Simulation summary

According to r2SCAN+rVV10, K2TeCl5 [Cmcm] has an energy above the ground-state hull of 119 meV/atom, an energy of cohesion of 2.82 eV/atom, a total density of states (TDOS) at E_F of 0.08 per eV per atom, a band value of the electronic specific heat coefficient of 1.44 mJ/(mol K²), a theoretical density of 2.22 g/cc and a formation enthalpy with spin-orbit coupling of -1.451 eV/atom.
When Fe (α, Im-3m) is measured, the Sommerfeld coefficient is 4.98 mJ/(mol K²) (low-temperature specific heat). At the PBEsol+DMFT level, Fe [P6/mmm] shows an electronic specific heat coefficient C_el/T of 7.375 mJ/(mol K²).